Calculated properties

Calculations on interstitial platinum in β-Si3N4 with r²SCAN with HSE06 band edges (remark: further charges may be stable) yield a zero-phonon line (ZPL) for electron capture at q = +1 of 3.89 eV, a Franck-Condon shift dFC for capture of an electron by a center of charge +1 of 1.40 eV, a ⟨ħω⟩ (e⁻ capture, initial q = +1) of 53 meV, a classical ΔEb for nonradiative electron capture at charge +1 of 1.11 eV, a PL band maximum ħω_max for radiative capture of a CBM electron in charge state +1 of 2.49 eV and an emission bandwidth at 300 K for electron capture by a center of charge +1 of 0.73 eV.